Computed values

When ordered Li3Cd0.5Zn0.5 (space group R-3m) is calculated with LAK, the near-Fermi-level density of states (DOS, window half-width ≈ 0.4 eV) is 0.384 states/eV per atom.